Computed values

compound; symmetry; theory; unit cell volume [Å³]; number of atoms in the cell
F1 Li1 Rb2 Te1; P4/mmm, tetragonal; PBEsol+D3; 137.1; 5